HSE predicts that a vanadium dopant on a Cd site in monoclinic Na<sub>3</sub>Cd<sub>2</sub>AsO<sub>6</sub> (space group C2/m) (remark: further charges may be stable) has a charge-state transition level (3+/2+) referenced to the VBM of 0.05 eV, a charge-state transition level (3+/2+) under the CBM of 2.92 eV, a charge-state transition level (2+/+) referenced to the VBM of 0.98 eV and a charge-state transition level (2+/+) under the CBM of 1.98 eV.

r2SCAN with HSE06 band edges gives Al on Si's site in Ca5Si2N6 (space group C2/m) (site 4i at 0.33 0 0.43) (remark: further charges may be stable) a FWHM at 300 K of the luminescence from electron capture by a centre of charge 0 of 0.47 eV.

r²SCAN predicts that rhombohedral Na<sub>4</sub>RuH<sub>6</sub> (space group R-3c) (at T = 300 K) has a phonon frequency at which cumulative κ<sub>lat</sub> reaches 50% of the total of 53 cm^-1 and a phonon frequency at which cumulative κ<sub>lat</sub> reaches 90% of the total of 145 cm^-1.

MACE-MPA-0+D3(BJ) (machine-learned potential) predicts that rhombohedral KMg<sub>4</sub>Sb<sub>3</sub> (space group R-3m) (ε<sub>biax</sub> = +2% in the (0001) plane) has a volume per atom of 30 A^3/atom.

GGA-PBEsol predicts that tetragonal AgInSn<sub>2</sub> (space group P4/mmm) has a lowest Γ-point phonon frequency excluding acoustic modes (imaginary reported as negative) of 39.98 cm^-1.

r²SCAN predicts that hole self-trapping in trigonal AlSnSbO<sub>6</sub> (space group P-31c) has a trapping energy E<sub>trap</sub> of 0.66 eV, a trap level above the valence band edge of 1.69 eV, a lattice deformation energy of 1.03 eV and a migration barrier of 0.04 eV.

r²SCAN predicts that cubic La<sub>3</sub>Ni<sub>4</sub>Ga<sub>4</sub> (space group I-43m) has a ρ of 7.41 g/cm^3, a ΔE vs. competing phases of 23 meV atom⁻¹, a cohesive energy (E<sub>coh</sub>) of 4.37 eV atom⁻¹ and a density of states at the Fermi level of 0.57 per eV per atom.

r²SCAN gives hexagonal Hf<sub>2</sub>Fe<sub>12</sub>P<sub>7</sub> (space group P-6) a magnetic moment per atom of 0.0 Bohr magnetons per atom.